crystal; symmetry; functional; remark; result
Be12BC5; P-3m1; DFT-r2SCAN; -; "volume of the conventional unit cell 124.4 Å³; number of atoms in the cell 18; volume per atom 6.910 Å³"
zinc-blende ZnS; -; DFT-PBEsol; -; volume of the conventional unit cell (Z = 4) 153.2 Å³
TiMo2Sn; Ama2; SevenNet-0 (machine-learned potential); -; "volume of the conventional unit cell 269.8 Å³; number of formula units Z 4"
Al2AsSb; P-4m2; rSCAN; -; "volume of the conventional unit cell 104.3 Å³; number of atoms in the cell 4; volume per atom 26.07 Å³"
PdAl2; Fm-3m; DFT-r2SCAN; -; "volume of the conventional unit cell 205.6 Å³; number of atoms in the cell 12; volume per atom 17.14 Å³"
Pt2Sn3; P6_3/mmc; MACE-MPA-0 (machine-learned potential); -; "volume of the conventional unit cell 221.8 Å³; number of formula units Z 2"
Ba3SiS4O; R3m; MACE-MPA-0 (machine-learned potential); -; "volume of the conventional unit cell (hexagonal axes, 27 atoms) 768.1 Å³; volume per atom 28.45 Å³"
SrHN; Cmcm; MACE-MPA-0 (machine-learned potential); -; "volume of the conventional unit cell (Z = 4) 183.5 Å³; volume per atom 15.29 Å³"
CdCr2SnO6; R3; DFT-PBEsol; -; "volume of the conventional unit cell (hexagonal axes, 30 atoms) 327.0 Å³; volume per atom 10.90 Å³"
Hf4ZrS10; C2/m; rev-vdW-DF2; -; "volume of the conventional unit cell 661.2 Å³; number of atoms in the cell 30"
LaNiF7; P2_1; r2SCAN+U; -; "volume of the conventional unit cell 253.4 Å³; number of atoms in the cell 18"
lithium orthoniobate; Pmn2_1; SevenNet-l3i5 (machine-learned potential); -; "volume of the conventional unit cell 188.1 Å³; number of formula units Z 2; volume per atom 11.76 Å³"
AuGaSn; F-43m; r2SCAN+rVV10; -; volume of the conventional unit cell (12 atoms) 260.6 Å³
thiodithiazyl dichloride; P2_1; PET-MAD-S 1.6+D3(BJ) (machine-learned potential); doubtful: it relaxed to a cell whose proportions differ from the given one's by over 8%; volume of the conventional unit cell (14 atoms) 297.7 Å³
Mg2CdGe4O7; R3m; DFT-r2SCAN; -; "volume of the conventional unit cell (hexagonal axes) 654.8 Å³; number of atoms in the cell 42; volume per atom 15.59 Å³"
RbAlSi; P-6m2; GAM; -; "volume of the conventional unit cell 90.99 Å³; number of formula units Z 1; volume per atom 30.33 Å³"
epsilon-Ag3Sn; -; DFT-PBEsol; -; "volume of the conventional unit cell (Z = 2) 145.3 Å³; volume per atom 18.16 Å³"
Ga6P5As; P3m1; DFT-PBE; -; "volume of the conventional unit cell 255.6 Å³; number of formula units Z 1"
TlIF6; R3; DFT-r2SCAN; -; "volume of the conventional unit cell (hexagonal axes, 24 atoms) 432.5 Å³; volume per atom 18.02 Å³"
AgTaW2; Cmm2; DFT-PBE; -; "volume of the conventional unit cell 135.5 Å³; number of atoms in the cell 8"
Ca2Mg2AlON3; P3m1; DFT-HSE06; -; "volume of the conventional unit cell 115.6 Å³; number of atoms in the cell 9"
FeCoB; Ima2; DFT-PBE; -; "volume of the conventional unit cell 106.4 Å³; number of atoms in the cell 12; volume per atom 8.870 Å³"
Os; P63/mmc; DFT-PBEsol; -; "volume of the conventional unit cell 27.76 Å³; number of atoms in the cell 2"
Li4Mg3Bi; Im-3m; DFT-r2SCAN; -; "volume of the conventional unit cell 324.4 Å³; number of formula units Z 2; volume per atom 20.27 Å³"
Ba4Ga3Pb; Pmm2; DFT-PBEsol; -; "volume of the conventional unit cell (8 atoms) 282.6 Å³; volume per atom 35.32 Å³"
TiMoN2; Pmm2; DFT-r2SCAN; -; "volume of the conventional unit cell 39.27 Å³; number of formula units Z 1; volume per atom 9.817 Å³"
SnSi4C5; P3m1; DFT-PBE; -; "volume of the conventional unit cell 116.5 Å³; number of formula units Z 1"
WTi2S2Se4; P3m1; r2SCAN+D3(BJ); -; "volume of the conventional unit cell (9 atoms) 190.0 Å³; volume per atom 21.12 Å³"
Eu3O4Br; Cmcm; DFT-PBE; -; "volume of the conventional unit cell 553.0 Å³; number of atoms in the cell 32; volume per atom 17.28 Å³"
ZrTa3Ge2; Fmm2; DFT-r2SCAN; -; volume of the conventional unit cell (Z = 4) 418.8 Å³
Sb6S2Te7; C2/m; DFT-PBEsol; -; "volume of the conventional unit cell 903.7 Å³; number of formula units Z 2"
Hf3TiC4; P4/mmm; PET-MAD-S 1.6 (machine-learned potential); -; "volume of the conventional unit cell 95.92 Å³; number of formula units Z 1"